DFT results

| Compound | Symmetry | Theory | Result |
|---|---|---|---|
| HfSbV | I4/mmm, No. 139 | r²SCAN | electrons per atom (filled shells, Sb 5p) 3.7; band centre from the Fermi level (filled shells, Sb 5p) -4.28 eV |
| In3Te8TiY3 | R-3m, No. 166 | r²SCAN+rVV10 | electrons per atom (filled shells, Y 4d) 1.9; electrons per atom (filled shells, In 5s) 1.8; band centre from the Fermi level (filled shells, In 5s) -3.80 eV; electrons per atom (filled shells, In 5p) 1.2; electrons per atom (filled shells, Ti 3d) 2.7; band centre from the Fermi level (filled shells, Ti 3d) -2.25 eV |
| BaCuP | Cmcm | r²SCAN+rVV10 | electrons per atom (filled shells, Ba 5p) 6.0; band centre from the Fermi level (filled shells, Ba 5p) -13.67 eV; electrons per atom (filled shells, Cu 3d) 9.8; band centre from the Fermi level (filled shells, Cu 3d) -3.19 eV; electrons per atom (filled shells, P 3p) 4.7; band centre from the Fermi level (filled shells, P 3p) -2.35 eV |
| Ge2Ru2Sr | I4/mmm, No. 139 | r²SCAN | electrons per atom (filled shells, Ru 4d) 7.6; band centre from the Fermi level (filled shells, Ru 4d) -2.09 eV; electrons per atom (filled shells, Ge 4s) 1.4; band centre from the Fermi level (filled shells, Ge 4s) -9.00 eV; electrons per atom (filled shells, Ge 4p) 2.9; band centre from the Fermi level (filled shells, Ge 4p) -3.18 eV |
| CaY2In2 | P4/mbm | r²SCAN | electrons per atom (filled shells, Y 4d) 2.0; band centre from the Fermi level (filled shells, Y 4d) -1.44 eV; electrons per atom (filled shells, In 5s) 1.2; band centre from the Fermi level (filled shells, In 5s) -5.61 eV; electrons per atom (filled shells, In 5p) 2.7; band centre from the Fermi level (filled shells, In 5p) -1.63 eV |
| InNY2 | Cmcm, No. 63 | r²SCAN | electrons per atom (filled shells, Y 4d) 1.8; band centre from the Fermi level (filled shells, Y 4d) -2.47 eV; electrons per atom (filled shells, In 5s) 1.1; band centre from the Fermi level (filled shells, In 5s) -6.00 eV; electrons per atom (filled shells, In 5p) 2.2; band centre from the Fermi level (filled shells, In 5p) -2.47 eV |
| Ba2Bi3La4N2 | I4/mmm, No. 139 | r²SCAN+rVV10 | electrons per atom (filled shells, Ba 5p) 5.9; band centre from the Fermi level (filled shells, Ba 5p) -14.04 eV; electrons per atom (filled shells, La 5d) 1.8; band centre from the Fermi level (filled shells, La 5d) -2.44 eV; electrons per atom (filled shells, La 4f) 0.2; band centre from the Fermi level (filled shells, La 4f) -1.93 eV |
| B4Nb5Ru10Ti | P4/m, No. 83 | r²SCAN | electrons per atom (filled shells, Ti 3d) 2.7; band centre from the Fermi level (filled shells, Ti 3d) -2.54 eV; electrons per atom (filled shells, Nb 4d) 4.0; band centre from the Fermi level (filled shells, Nb 4d) -2.97 eV; electrons per atom (filled shells, Ru 4d) 7.2; band centre from the Fermi level (filled shells, Ru 4d) -3.16 eV |
| C14H14OSe | P-1 | r²SCAN+rVV10 | electrons per atom (filled shells, C 2p) 2.8; band centre from the valence band top (filled shells, C 2p) -4.75 eV; electrons per atom (filled shells, H 1s) 0.6; band centre from the valence band top (filled shells, H 1s) -5.53 eV; electrons per atom (filled shells, O 2p) 4.6; band centre from the valence band top (filled shells, O 2p) -5.14 eV |
| Zr3NiRhIrAl3 | P-6 | r²SCAN | electrons per atom (filled shells, Ir 5d) 8.0; band centre from the Fermi level (filled shells, Ir 5d) -3.33 eV; electrons per atom (filled shells, Al 3p) 2.3; band centre from the Fermi level (filled shells, Al 3p) -3.04 eV |
| Rb3KHg2F9 | P-3m1 | r²SCAN | electrons per atom (filled shells, Rb 4p) 6.0; band centre from the Fermi level (filled shells, Rb 4p) -9.02 eV; electrons per atom (filled shells, K 3p) 6.0; band centre from the Fermi level (filled shells, K 3p) -10.35 eV; electrons per atom (filled shells, Hg 5d) 9.7; band centre from the Fermi level (filled shells, Hg 5d) -4.84 eV |
| CO3Sn | Pnma, No. 62 | r²SCAN | electrons per atom (filled shells, Sn 5s) 1.8; band centre from the valence band top (filled shells, Sn 5s) -3.87 eV; electrons per atom (filled shells, Sn 5p) 1.0; band centre from the valence band top (filled shells, Sn 5p) -3.84 eV; electrons per atom (filled shells, C 2p) 1.4; band centre from the valence band top (filled shells, C 2p) -6.85 eV |